Tl3(CO3)F (space group P63/m) by r²SCAN -> me* 0.85 m₀
In2ZrF6 (space group C2/m), +2% uniaxial strain along [100], other dimensions held by r2SCAN+SOC -> calculated energy gap 2.97 eV
KCuO (space group I4/mmm) by r2SCAN+SOC (remark: The undoped crystal's own electrons and holes change the coefficient by 10 μV/K or more up to 10¹⁸ per cm³ at 900 K, and the second set's often at heavier doping and lower temperature too. Those values hang on the gap, and on giving electrons and holes the same relaxation time. r2SCAN usually makes a gap too narrow; The holes are so heavy that they may hop rather than move in bands, which the calculation assumes) -> ratio of a-axis electrical conductivity to relaxation time at 900 K without doping 0.0011 ×10¹⁸ per Ω m s, intrinsic σ/τ along c at 900 K 0.00028 ×10¹⁸ per Ω m s
MgHg2CdSe4 (space group I-42m) by r2SCAN+SOC (remark: The undoped crystal's own electrons and holes change the coefficient by 10 μV/K or more up to 10¹⁸ per cm³ at 600 K and up to 10¹⁹ at 900 K, and the second set's often at heavier doping and lower temperature too. Those values, of which some even have their sign reversed, hang on the gap, and on giving electrons and holes the same relaxation time. r2SCAN usually makes a gap too narrow. HSE06 gives these bands a gap of 1.03 eV) -> 600 K conductivity-to-relaxation-time ratio (undoped) 0.013 ×10¹⁸ per Ω m s, 900 K conductivity-to-relaxation-time ratio (undoped) 0.16 ×10¹⁸ per Ω m s
CaAl2GeO6 (space group R-3) by r²SCAN -> Al quadrupolar coupling magnitude 4.50 MHz, position of the highest-frequency peak in the aluminum NQR spectrum 1.35 MHz, electric field gradient Vzz at Ge 2.65 ×10²¹ V/m², EFG asymmetry parameter η at the Ge site 0.00, Ge quadrupolar coupling magnitude 12.6 MHz, position of the highest-frequency peak in the germanium NQR spectrum 2.09 MHz
Mg3In5Ga3 (space group P-62m) by r²SCAN -> average Bader charge of Mg 1.45 e, average Bader charge of In -0.46 e, average Bader charge of Ga -0.68 e
YBiIrSe5 (space group P-1) by r2SCAN+rVV10 -> ρ_calc 6.91 g/cc, decomposition energy ΔEd (compound minus competing phases) 64 meV/atom, E_coh 4.41 eV atom⁻¹
BaMg2F6 (space group P4/mmm), temp. 300 K by r²SCAN -> median mean free path (MFP) of heat-conducting phonons 19 nm, median group velocity of heat-carrying phonons 2.6 km s⁻¹, median relaxation time of heat-carrying phonons 6.4 ps
Ag2GeTe3 (space group Cc) by r2SCAN+SOC (remark: The undoped crystal's own electrons and holes change the coefficient by 10 μV/K or more up to 10¹⁹ per cm³ at 300 K, up to 10¹⁹ at 600 K and up to 10²⁰ at 900 K, and the second set's often at heavier doping and lower temperature too. Those values, of which some even have their sign reversed, hang on the gap, and on giving electrons and holes the same relaxation time. r2SCAN usually makes a gap too narrow. HSE06 gives these bands a gap of 0.27 eV) -> relaxation-time-normalized electrical conductivity of the undoped crystal along its most conductive axis at 300 K 0.38 ×10¹⁸ per Ω m s, relaxation-time-normalized electrical conductivity of the undoped crystal along its most conductive axis at 600 K 1.6 ×10¹⁸ per Ω m s, relaxation-time-normalized electrical conductivity of the undoped crystal along its most conductive axis at 900 K 4.1 ×10¹⁸ per Ω m s, undoped σ/τ along the second-best conducting axis at 300 K 0.17 ×10¹⁸ per Ω m s, undoped σ/τ along the second-best conducting axis at 600 K 0.88 ×10¹⁸ per Ω m s, undoped σ/τ along the second-best conducting axis at 900 K 2.4 ×10¹⁸ per Ω m s
Ag2AlBSe4 (space group I-4), (100) surface plane, 8.6 Å thick layer by r²SCAN -> CBM depth below vacuum 4.38 eV
Li2NpPuN4 (space group I-4m2) by r²SCAN -> heat of formation -1.24 eV atom⁻¹
Ta3Nb6Mo (space group P21/m) by r²SCAN -> heat of formation -0.03 eV atom⁻¹
Mg4CuGa (space group C2/c) by r²SCAN -> average Bader volume per Mg atom 8.6 Å^3, average Bader volume per Cu atom 34.6 Å^3, average Bader volume per Ga atom 46.7 Å^3
ordered Mg0.5Zn0.5O (space group R-3m), (10-14) surface plane, MgZnO2-terminated, with MgZnO2 beneath by r²SCAN -> outward relaxation of surface O atoms relative to the slab center 0.02 Å, outward relaxation of surface Zn atoms relative to the slab center -0.03 Å, outward relaxation of surface Mg atoms relative to the slab center -0.03 Å
Zr4GaSnC2 (space group P-6m2) by r²SCAN -> density of states within about 0.2 eV of the Fermi energy 0.293 states/eV per atom
Ag2MgNpS4 (space group P2/m) by r²SCAN -> heat of formation -1.13 eV atom⁻¹
β-Ga2O3, Mo_i migration, q=+2, unpaired electrons: 2 by RPA+ on HSE06's orbitals (remark: In r2SCAN a form with the displaced host atom further from the guest, or the host further rearranged, lies up to 0.3 eV below the lowest compact form; this method missed its lab check) -> Em along [0 1 0] 1.28 eV
VMnFe2 (space group P4/mmm) by r²SCAN -> N_3d(EF) of V in states/(eV·V atom) 0.37, N_3d(EF) of Mn in states/(eV·Mn atom) 0.75, N_3d(EF) of Fe in states/(eV·Fe atom) 0.63
ScRuCo2C (space group P4/mmm) by WC -> net magnetization 0.19 μ_B/atom
TiSn3O8 (space group Immm), N at the O position, Wyck. 4h, x/a = 0, y/b = 0.2, z/c = 0.5, allowed chemical potentials that minimize the defect's E_f by r2SCAN with HSE06 band edges -> defect formation energy at mid-gap 2.73 eV
AgAuAl2 (space group P4mm) by r²SCAN -> density of states within about 0.4 eV of the Fermi energy 0.255 states/eV per atom, maximum zone-centre vibrational frequency of the computational cell 315.7 cm-1
Zn5AuCu2 (space group I4/mmm), at the lattice parameters of Pd5AuCu2 by r²SCAN -> calculated energy gap 0.00 eV
SrO2 (001)/La2SiO5 (010) stack by r2SCAN+rVV10 -> interface separation energy 0.622 J/m2, shortest interatomic distance across the interface 2.38 Å, interface dipole potential step ΔV -0.369 eV
Rb2AgBr3 (space group Pnma) by r2SCAN+rVV10 -> occupation n_4p per Rb atom 6.0, Rb 4p-band center vs. VBM (occupied states) -9.51 eV, occupation n_4d per Ag atom 9.9, Ag 4d-band center vs. VBM (occupied states) -1.94 eV, occupation n_4p per Br atom 5.7, Br 4p-band center vs. VBM (occupied states) -1.53 eV